1. Sc2InAlN4 (space group Cmmm), neutral Al-on-In antisite, 48-atom cell: DD-r²SCANH calculated maximum gap around the Fermi energy 2.138 eV, calculated ε(lowest unoccupied) − ε(highest occupied) 2.138 eV
2. MgZnSeS (space group R3m): r2SCAN meta-GGA in-plane (ab) hole effective mass 0.54 m0, c-axis hole effective mass 7.1 m0
3. Gd3La5O12 (01-1) surface (space group No. 1), top layer LaO, then O, from the bulk band edges: r2SCAN meta-GGA surface ionization energy 4.4 eV
4. WTl2I2Cl4 (space group No. 12): r²SCAN+U+rVV10 distance to the convex hull 10 meV per atom, mass density 5.97 g/cm^3
5. InCeLaGe2 (space group No. 65): DFT (PBEsol) average volume per atom 24 Å³/atom
6. CuPrS2 (space group No. 14): r2SCAN meta-GGA C46 -5.1 GPa
7. Ti2MnFe (space group Fm-3m), (110) surface, 4.1 Å film: BEEF-vdW (remark: doubtful: it includes the strain energy of another functional's geometry) surface energy σ 2.4 J m⁻²
8. HoCrTeO6 (space group P-31c): r²SCAN+U and HSE06 total (electronic + ionic) dielectric constant 12